Calculated properties

Crystal & Space group & Case & Method & Remark & Result \\
\hline
RbZn(HSeO$_3$)$_2$Cl & No. 13 & Cl$_{i}$ defect & r2SCAN with HSE06 band edges & further charges may be stable & emission width at 300 K (electron capture at charge 0) 0.78 eV \\
Ca2ZrTiSi2O10 & P-1 & Li on Ca's site & r2SCAN with HSE06 band edges & further charges may be stable & emission width at 300 K (electron capture at charge 0) 0.79 eV \\
α-gallium(III) oxide & - & Al$_{Ga}$ defect & r2SCAN with HSE06 band edges & - & emission width at 300 K (electron capture at charge +1) 0.72 eV \\
ZnAlPSe & No. 160 & F$_{Se}$ defect & r2SCAN with HSE06 band edges & - & emission width at 300 K (hole capture at charge -1) 0.43 eV \\